Computed values

potarite (PdHg) [P4/mmm, No. 123]
functional: AM05
cell volume V (Z = 1): 33.60 Å³

BaInBi [P3m1, No. 156]
functional: PET-MAD-S 1.6 (machine-learned potential)
unit cell volume: 112.8 Å³
number of formula units Z: 1
volume per atom: 37.61 Å³